Within r2SCAN, rhombohedral Ag3Mg2In3S8 [R-3m] is found to have a unit cell volume (hexagonal axes, Z = 3) of 933.1 Å³ and a volume per atom of 19.44 Å³.
ScGe [Pnma] was studied in PBE, where its unit cell volume equals 154.3 Å³ and its number of atoms in the cell equals 8.
Within MACE-MPA-0 (machine-learned potential), orthorhombic Si [Cmmm] is found to have a conventional cell volume (2 atoms) of 29.98 Å³.
tetragonal MgTi2Sn [P4/mmm] was studied in OFR2, where its volume of the conventional unit cell (Z = 1) equals 73.14 Å³ and its volume per atom equals 18.28 Å³.
BeF2 [P41212] was studied in r²SCAN+rVV10, where its cell volume (Z = 4) equals 129.6 Å³.
Mg3FeCoO6 [R-3c] was studied in PBE+U, where its unit cell volume (hexagonal axes, 66 atoms) equals 664.0 Å³.
Within EAM (force field), Co3Cu [I4/mmm] is found to have a unit cell volume of 90.31 Å³ and a number of formula units Z of 2.
Within PBE+D3(BJ), monoclinic Se2S [C2] is found to have a unit cell volume of 141.2 Å³, a number of atoms in the cell of 6 and a volume per atom of 23.53 Å³.
rhombohedral KGd4O2N3 [R-3m] was studied in HSE06, where its conventional cell volume (hexagonal axes, Z = 3) equals 478.5 Å³ and its volume per atom equals 15.95 Å³.
YNbN2 [P63/mmc] was studied in HSE06, where its unit cell volume (8 atoms) equals 95.78 Å³.
Within PBE, tetragonal MoSiC2 [P-4m2] is found to have a unit cell volume of 47.48 Å³, a number of atoms in the cell of 4 and a volume per atom of 11.87 Å³.
Within vdW-DF2, rhombohedral NiSnO3 [R-3] is found to have a unit cell volume (hexagonal axes) of 371.3 Å³ and a number of formula units Z of 6.